Calculations on AgDySb₂ (space group P4/nmm) with r²SCAN yield a volume of the unit cell of 195.2 Å³ and a number of formula units Z of 2.
With SevenNet-0 (machine-learned potential), we obtain for SrIn2O4 (space group P21/m) a cell volume of 214.4 Å³ and a number of atoms in the cell of 14.